GGA-PBEsol predicts that B₄P₃As (space group I4̄2m) (remark: doubtful) has an electron effective mass m* of 0.30 m₀. When unstrained Si3N4 (amorphous, noncrystalline) is measured, the refractive index is 1.998 (at 1240 nm). HSE06 hybrid DFT predicts that cubic Si₃N₄ (-1.5% (111) biaxial strain) has a strong-absorption edge at α = 10 × 10⁴ cm⁻¹ of 7.487 eV, a reflectivity R(λ = 589 nm) of 12.91 %, a refractive index at 589 nm of 2.122, a 589 nm extinction coefficient of 0.000, a refractive index at 193 nm of 2.450 and a 193 nm extinction coefficient of 0.026. r2SCAN+rVV10 gives Fd-3m Y2Ti2O7(110) on C2221 Y3TaO7(100) a W_sep of 2.76 J m⁻², a d_min (film–substrate) of 1.84 Å and an interfacial dipole of 0.492 eV. r2SCAN meta-GGA gives Sc₃SiC (space group Pm3̄m) a plasma energy of 3.15 eV, a root mean square (RMS) electron velocity on the Fermi surface of 3.71 ×10⁵ m/s and a ρλ of 18.9 ×10⁻¹⁶ Ω m². r2SCAN meta-GGA gives Sr₅Al₃F₁₉ (space group I4/m) an Al 3p electron count per atom (filled states) of 0.5, an aluminum 3p band centre (filled states only, valence band top at zero) of -3.07 eV, a F 2p electron count per atom (filled states) of 5.7 and a fluorine 2p band centre (filled states only, valence band top at zero) of -1.62 eV. r2SCAN+rVV10 with HSE06 band edges gives I on Se's site in GaSe2 (space group P1) (site 1a at 0.4 0.49 0.43) a photoluminescence linewidth at room temperature for recombination of a conduction-band electron with the defect in charge state +1 of 0.38 eV. r2SCAN+rVV10 with HSE06 band edges predicts that a niobium antisite on the copper site (NbCu) in KCu₂NbSe₄ (space group Ama2) (Wyckoff site 4b, x = 0.25, y = 0.39, z = 0.25, growth conditions minimizing the defect formation energy) has a midgap formation energy of 2.51 eV. r2SCAN meta-GGA predicts that the (001) surface of V2Mo2C3 (space group C2/m) (10.2 Å film) has an average nearest-neighbor distance of 2.010 Å, a distance between the top and bottom atomic planes of the slab of 8.524 Å and a minimum nearest-neighbour distance of 1.950 Å.